r2SCAN meta-GGA predicts that Ba3Pb(SO4)4 in Pm has a bulk modulus of 59 GPa.

rVV10 predicts that MoVSe2Te2 in P3m1 has a bulk modulus of 42 GPa.

r2SCAN meta-GGA gives CaCu6As2 in P4/mmm a bulk modulus of 83 GPa.

r2SCAN meta-GGA predicts that Ti4NbB6 in Cmmm has a bulk modulus of 236 GPa.

r2SCAN+rVV10 predicts that Ba8As4OF2 in I4/mmm has a bulk modulus of 44 GPa.

r2SCAN meta-GGA predicts that ScPt5Al2 in I4/mmm has a bulk modulus of 210 GPa.

r2SCAN+U gives Fe8Ti3O18 in C2/m a bulk modulus of 138 GPa.

r2SCAN meta-GGA gives CaCu2ZnSi in Imm2 a bulk modulus of 85 GPa.